First-principles data

* Sr5SnSe6 (C2/m): r2SCAN+rVV10 cell volume V (24 atoms) 719.0 Å³, volume per atom 29.96 Å³